Simulation summary

formula & space group & system & theory & lowest ω$_{opt}$(Γ) (< 0 if imaginary) [cm-1] \\
\hline
orthorhombic Cu$_2$TaTi & Pmmm, orthorhombic & - & DFT-r2SCAN & 115.6 \\
rocksalt tantalum carbide & Fm$\bar{3}$m, cubic & +0.8% (001) biaxial strain & DFT (LDA) & 540.1 \\
zincblende SiGe & - & -0.8% (001) biaxial strain & DFT-PBEsol & 413.2 \\
c-boron nitride & - & -4.5% (001) biaxial strain & GFN1-xTB (tight binding) & 1065 \\